First-principles data

| Compound | Symmetry | Case | Theory | Result |
|---|---|---|---|---|
| Cd2BiSbO6 | #148 | at the lattice parameters of Zn2BiSbO6 | r2SCAN meta-GGA | median energy of optical transitions 7.725 eV |
| lead sulfide (PbS) | #63 | - | mBEEF | median energy of optical transitions 3.566 eV |
| Sn2Ge2STe3 | #8 | - | r2SCAN meta-GGA | median energy of optical transitions 1.598 eV |
| bismuth arsenate (BiAsO4) | #141 | at the lattice parameters of BiTaO4 | HSE06+BSE | median energy of optical transitions 5.876 eV |
| chalcopyrite magnesium silicon arsenide | #122 | (100)-plane biaxial strain: -4.5% | SCAN | median energy of optical transitions 4.623 eV; energy relative to the unstrained structure 32.22 meV per atom; mean in-plane stress σ∥ (positive = tensile) -5.130 GPa |
| Pb3HgSe2Te2 | #38 | - | DFT (PBEsol) | median energy of optical transitions 2.105 eV |
| TlVF8 | Amm2 | on the lattice of TlNbF8 | r2SCAN meta-GGA | median energy of optical transitions 6.242 eV |
| SnGe2Br6 | #12 | - | r2SCAN+rVV10 | median energy of optical transitions 5.244 eV |
| YSeCl | #216 | - | DFT (PBEsol) | median energy of optical transitions 5.325 eV; Poisson's ratio νH in the Hill approximation 0.371 |